DFT results

Calculations on Rb3AsSe4 (I-43m) with HSE06 yield a cell volume of 582.6 Å³ and a number of atoms in the cell of 16.

Calculations on orthorhombic CuCs₃FrBr₃ (Amm2) with PET-MAD-S 1.6 (machine-learned potential) yield a cell volume V of 785.2 Å³, a number of formula units Z of 2 and a volume per atom of 49.07 Å³.

Calculations on dhcp Pd (P6₃/mmc) with PET-MAD-S 1.6 (machine-learned potential) yield a volume of the conventional unit cell of 59.77 Å³ and a number of atoms in the cell of 4.

Calculations on tetragonal MoV₄C₄ (I4/m) with r²SCAN yield a unit cell volume of 180.0 Å³, a number of formula units Z of 2 and a volume per atom of 10.00 Å³.

Calculations on tetragonal Nb₄FeTe₄ (P4/mcc) with r²SCAN yield a unit-cell volume (Z = 2) of 561.4 Å³ and a volume per atom of 31.19 Å³.

Calculations on rhombohedral Hf₅Hg₄N₄ (R-3m) with r²SCAN yield a volume of the unit cell (hexagonal axes) of 634.1 Å³ and a number of atoms in the cell of 39.

Calculations on orthorhombic Al₃ZnSc₂ (Pmm2) with GAM yield a cell volume V (Z = 1) of 105.1 Å³.

With PBEsol, we obtain for orthorhombic EuSe₂ (Immm) a cell volume of 308.3 Å³ and a number of formula units Z of 4.

Calculations on tetragonal Co₂SiO₄ (I-42m) with LDA yield a unit cell volume of 162.0 Å³ and a number of atoms in the cell of 14.

Calculations on VCuGa2 (P4/mmm) with PET-OMAD-S (machine-learned potential) yield a unit cell volume of 52.79 Å³ and a number of formula units Z of 1.

Calculations on CdBe4S5 (R3m) with r²SCAN yield a unit cell volume (hexagonal axes) of 491.1 Å³ and a number of atoms in the cell of 30.

Calculations on cubic LiKSO₄ (F-43m) with SevenNet-0 (machine-learned potential) yield a cell volume V (Z = 4) of 464.7 Å³.

With SevenNet-0 (machine-learned potential), we obtain for rhombohedral VNiLa₂O₆ (R-3) a volume of the unit cell (hexagonal axes) of 366.5 Å³ and a number of atoms in the cell of 30.

Calculations on rhombohedral Fe₄GeTe₂ (R-3m) with r²SCAN+rVV10 yield a conventional cell volume (hexagonal axes) of 406.4 Å³ and a number of atoms in the cell of 21.

With r²SCAN+rVV10, we obtain for orthorhombic Mg₃Na₂F₈ (Cmcm) a volume of the conventional unit cell of 590.7 Å³ and a number of formula units Z of 4.

Calculations on tetragonal Zn₂BaSbAs (P4/nmm) with r²SCAN yield a cell volume (10 atoms) of 244.2 Å³.

With r²SCAN, we obtain for LaAu2 (P-62m) a cell volume V (9 atoms) of 214.4 Å³.

Calculations on tetragonal Sc₂GeSe (P4/mmm) with optB88-vdW yield a cell volume V (Z = 1) of 82.89 Å³.

Calculations on WAl3N4 (P2/m) with PET-OMat-S (machine-learned potential) yield a conventional cell volume (8 atoms) of 73.71 Å³.

With r²SCAN, we obtain for orthorhombic PdPtMg₃ (Cmcm) a unit cell volume (20 atoms) of 333.5 Å³.

With PBEsol, we obtain for monoclinic Rb₅CsOTe₂ (Cm) a unit cell volume of 663.2 Å³ and a number of formula units Z of 2.

Calculations on rhombohedral SnBaPCl (R3m) with optB88-vdW yield a conventional cell volume (hexagonal axes, 12 atoms) of 387.4 Å³.

Calculations on orthorhombic AuMg₂Ba (Cmcm) with vdW-DF-C09 yield a volume of the unit cell of 430.7 Å³ and a number of formula units Z of 4.

With SevenNet-0 (machine-learned potential), we obtain for tetragonal AlMnSi (I4mm) a cell volume V (Z = 2) of 73.85 Å³.

Calculations on MgCoH3 (Pm-3m) with r²SCAN yield a cell volume V (5 atoms) of 36.00 Å³.

Calculations on orthorhombic RhTmGe (Pnma) with r²SCAN yield a unit cell volume of 216.2 Å³, a number of formula units Z of 4 and a volume per atom of 18.02 Å³.

With r²SCAN, we obtain for orthorhombic PdZrSb (Pnma) a volume of the unit cell of 236.5 Å³, a number of formula units Z of 4 and a volume per atom of 19.71 Å³.

Calculations on orthorhombic Zn₅CdS₆ (Amm2) with PBE+D3(BJ) yield a unit cell volume of 548.2 Å³ and a number of atoms in the cell of 24.

Calculations on TiHfO4 (I41/a) with r²SCAN+rVV10+SOC yield a unit-cell volume of 252.5 Å³ and a number of formula units Z of 4.

With r²SCAN, we obtain for ε-W₂C a unit cell volume (Z = 3) of 112.1 Å³.

Calculations on Nb3Co (Pm-3n) with r²SCAN+rVV10 yield a volume of the unit cell (Z = 2) of 128.2 Å³ and a volume per atom of 16.02 Å³.

With r²SCAN+rVV10, we obtain for monoclinic Cs₄Te₃S₃ (P2₁) a cell volume of 765.0 Å³ and a number of formula units Z of 2.